First-principles data

r²SCAN+rVV10 run on CsSmTe₂ in R3̄m, no. 166 finished: Sm–Te nearest-neighbor distance = 3.15 Å, Cs–Te nearest-neighbor distance = 3.78 Å
r²SCAN run on BeCd₅Te₆ in P3m1, no. 156 finished: theoretical minimum direct band gap = 1.339 eV
HSE06 run on wurtzite GaN in P6₃mc, no. 186, Ga vacancy neighboring S substituting for N (VGa–SN) (remark: S_N–v_Ga can rearrange into a lower defect) finished: binding energy for EF at the VBM (energy released on pairing) = 1.27 eV, binding energy for EF at midgap (energy released on pairing) = 2.38 eV, binding energy for EF at the CBM (energy released on pairing) = 2.94 eV, binding energy for neutral pair from neutral constituents (energy released on pairing) = 4.06 eV
r²SCAN run on BeInPO4 in Pna21 finished: number of electrons in occupied 5s states per In atom = 1.6, occupied In 5s band center relative to the valence band maximum = -2.44 eV, number of electrons in occupied 5p states per In atom = 0.7, occupied In 5p band center relative to the valence band maximum = -3.76 eV, number of electrons in occupied 3p states per P atom = 1.1, occupied P 3p band center relative to the valence band maximum = -7.55 eV